Simulation summary

r2SCAN with HSE06 band edges predicts that the F_{O} defect in caesium nitrite (space group #152) (in equilibrium with the host's decomposition products) (remark: further charges may be stable) has a defect formation energy at mid-gap of 2.68 eV.

r2SCAN+rVV10 with HSE06 band edges predicts that I on Se's site in SrTeSe2 (space group Pm) (site 2c at -0.01 0.25 0.65, in the growth that favours it most) has a defect formation energy at mid-gap of 1.24 eV.

r2SCAN with HSE06 band edges gives the H_{i} defect in SrK2P4O12 (space group #82) (growth conditions giving the lowest defect formation energy) a defect formation energy at mid-gap of 1.41 eV.

r2SCAN+rVV10 with HSE06 band edges gives Ga on Ag's site in AgGaTeSe (space group Cc) (in the growth that favours it most) (remark: further charges may be stable) a defect formation energy at mid-gap of 1.32 eV.

r2SCAN+rVV10 with HSE06 band edges predicts that the Mg_{Na} defect in InTm2Na3Se6 (space group #12) (4g position, fractional coordinates 0, 0.33, 0, growth environment where the defect forms most readily) has a defect formation energy at mid-gap of 0.12 eV.

r2SCAN+rVV10 with HSE06 band edges gives the Li_{Zn} defect in ordered Mg0.5Zn0.5Se (space group #31) (growth conditions giving the lowest defect formation energy) (remark: further charges may be stable) a defect formation energy at mid-gap of 0.02 eV.

r2SCAN+rVV10 with HSE06 band edges predicts that the H_{i} defect in CuYCaTeSe2 (space group #63) (growth conditions giving the lowest defect formation energy) (remark: further charges may be stable) has a defect formation energy at mid-gap of 2.04 eV.

r2SCAN with HSE06 band edges predicts that the V_{Ba} defect in BaMg3C4O12 (space group #155) (growth conditions giving the lowest defect formation energy) (remark: further charges may be stable) has a defect formation energy at mid-gap of -1.74 eV.

r2SCAN+rVV10 with HSE06 band edges predicts that the V_{Se} defect in orthorhombic stannous selenide (space group #62) (growth conditions giving the lowest defect formation energy) (remark: further charges may be stable) has a defect formation energy at mid-gap of 1.41 eV.

r2SCAN+rVV10 with HSE06 band edges predicts that Zr on La's site in SrLaAsSe (space group R3m) (in the growth that favours it most) has a defect formation energy at mid-gap of 0.47 eV.

r2SCAN+rVV10 with HSE06 band edges predicts that interstitial H in BaCa5Te6 (space group C2/m) (in the growth that favours it most) has a defect formation energy at mid-gap of 1.99 eV.

r2SCAN with HSE06 band edges predicts that the V_{Zr} defect in PZT 75/25 (space group #1) (Wyckoff position 1a at (0.14, 0.69, 0.37), chemical potentials most favourable to the defect) has a defect formation energy at mid-gap of -0.06 eV.

r2SCAN with HSE06 band edges gives the Se_{i} defect in ordered Sc2Se0.5S2.5 (space group #12) (growth conditions giving the lowest defect formation energy) (remark: further charges may be stable) a defect formation energy at mid-gap of 1.36 eV.

r2SCAN+rVV10 with HSE06 band edges gives interstitial P in BaMg2P2 (space group P-3m1) (in the growth that favours it most) (remark: further charges may be stable) a defect formation energy at mid-gap of 2.30 eV.

r2SCAN with HSE06 band edges predicts that the Sn_{O} defect in inverse perovskite SnCa3O (growth conditions giving the lowest defect formation energy) has a defect formation energy at mid-gap of 5.30 eV.

r2SCAN+rVV10 with HSE06 band edges gives I on Se's site in Ga2SbSe4 (space group P4/nnc) (in the growth that favours it most) a defect formation energy at mid-gap of 1.47 eV.